perovskite CaPdH3 in Pm-3m / DFT (r2SCAN) / conventional cell volume 50.60 Å³ / number of formula units Z 1 / volume per atom 10.12 Å³